Computed values

## Ni5Pt6 in P2/m
DFT (r2SCAN) results
total magnetic moment: 6.91 μB per formula unit

## scheelite-type ZrGeO<sub>4</sub>
DFT (r2SCAN) results
total magnetic moment: 0.00 μB per formula unit